With r2SCAN, we obtain for an atomically thin sheet of HfZrS₂Te₂ (+1% in-plane uniaxial strain perpendicular to the shortest lattice vector) an energy relative to the unstrained cell of 0.756 meV/atom and a uniaxial stress, positive in tension of 0.641 N/m. Calculations on tetragonal Nb₂BeB₂ (P4/mbm) with r2SCAN yield a volume of 11.0 Å³/atom. Calculations on the (102) surface of N2O (Pnma) with r²SCAN+rVV10 yield a surface energy of 0.13 J/m2. With PBEsol, we obtain for monoclinic Ca₄PAsBr₂ (P2/m) a static dielectric constant of 13.4.